DFT results

DFT-PBEsol run on LiTcO3 (R3c) finished: unit cell volume (hexagonal axes) = 292.5 Å³, number of formula units Z = 6
r2SCAN+rVV10 run on ReTe2Cl12 (P-1, no. 2) finished: unit cell volume (15 atoms) = 401.3 Å³, volume per atom = 26.75 Å³
r2SCAN+rVV10 run on Y6CoTe2 (Amm2, no. 38) finished: unit cell volume = 477.9 Å³, number of formula units Z = 2
DFT-r2SCAN run on KOsBeH7 (C2221) finished: unit cell volume (Z = 8) = 916.0 Å³
DFT-PBEsol run on ordered Ba0.5Ca0.5Mg2Au3 (I4/mmm, no. 139) finished: unit cell volume (24 atoms) = 484.3 Å³
DFT-PBE run on Ba2YZn4O8 (Cmmm, no. 65) finished: unit cell volume = 431.3 Å³, number of atoms in the cell = 30, volume per atom = 14.38 Å³
DFT-PBE run on Mn6Mg2CN (P4/mmm) finished: unit cell volume = 115.1 Å³, number of atoms in the cell = 10
PET-OMat-S (machine-learned potential) run on Cu2ZnSnS2Se2 (P1, no. 1) finished: unit cell volume (Z = 1) = 176.2 Å³
PET-OMat-S (machine-learned potential) run on Er2CH2 (I-4m2, no. 119) finished: unit cell volume = 209.7 Å³, number of formula units Z = 2
DFT-PBE run on AuBS2 (I-42d, no. 122) finished: unit cell volume (Z = 4) = 259.7 Å³
DFT-r2SCAN run on half-Heusler ZrCoSb (F-43m, no. 216) finished: unit cell volume (12 atoms) = 223.2 Å³
SevenNet-0 (machine-learned potential) run on NiPd3Si4 (I4mm, no. 107) finished: unit cell volume = 219.6 Å³, number of formula units Z = 2
r2SCANh run on ordered K0.75Na0.25NbO2F2 (P21/m, no. 11) finished: unit cell volume (48 atoms) = 713.8 Å³
DFT-r2SCAN run on MgCu2SiTe3Se (Cm) finished: unit cell volume (16 atoms) = 419.7 Å³
DFT-HSE06 run on FrCs3CuBr3 (Amm2, no. 38) finished: unit cell volume = 821.9 Å³, number of atoms in the cell = 16, volume per atom = 51.37 Å³
optB86b-vdW run on ordered Hf0.25Ti0.75Si0.5Ge0.5 (Pm, no. 6) finished: unit cell volume (8 atoms) = 128.3 Å³
PET-OMAD-S (machine-learned potential) run on MgCd2Se3 (P-3m1, no. 164) finished: unit cell volume = 130.1 Å³, number of formula units Z = 1
DFT-r2SCAN run on Nd2O3 (R-3c, no. 167) finished: unit cell volume (hexagonal axes, 30 atoms) = 500.7 Å³, volume per atom = 16.69 Å³
DFT-r2SCAN run on ZnSnP2O7 (P-1, no. 2) finished: unit cell volume = 274.1 Å³, number of formula units Z = 2
r2SCAN+rVV10 run on BrF5 (Cmc21) finished: unit cell volume (24 atoms) = 342.5 Å³
HISS run on Hf2AlN (C2/m, no. 12) finished: unit cell volume = 124.9 Å³, number of atoms in the cell = 8
r2SCAN+rVV10 run on Ac2SeTeF2 (P-3m1, no. 164) finished: unit cell volume = 147.4 Å³, number of atoms in the cell = 6
PET-MAD-S 1.6 (machine-learned potential) run on monoclinic Ga2S3 finished: unit cell volume (Z = 4) = 438.2 Å³, volume per atom = 21.91 Å³
DFT-PBEsol run on PbCd3S2Se2 (Cm) finished: unit cell volume (16 atoms) = 456.3 Å³
DFT-r2SCAN run on Sc4Pt3Ag (R-3m, no. 166) finished: unit cell volume (hexagonal axes, Z = 3) = 435.6 Å³
PET-OMAD-S (machine-learned potential) run on Cd3Zn3C2Te2 (Cmm2, no. 35) finished: unit cell volume = 390.9 Å³, number of formula units Z = 2
LAK run on tetragonal CaWO4 finished: unit cell volume (24 atoms) = 316.8 Å³, volume per atom = 13.20 Å³
BEEF-vdW run on YTaN2O (P4mm, no. 99) finished: unit cell volume (5 atoms) = 72.68 Å³
DFT-PBEsol run on Ge4HfSn2SiO16 (P1, no. 1) finished: unit cell volume (24 atoms) = 395.4 Å³
PET-OMAD-S (machine-learned potential) run on SrC2N2Se2 (C2/c, no. 15) finished: unit cell volume (28 atoms) = 562.5 Å³
DFT-PBEsol run on Fe4Pt4Ni (I4/mmm, no. 139) finished: unit cell volume = 236.5 Å³, number of formula units Z = 2
DFT-HSE06 run on IrSn2 (Fm-3m, no. 225) finished: unit cell volume (Z = 4) = 254.9 Å³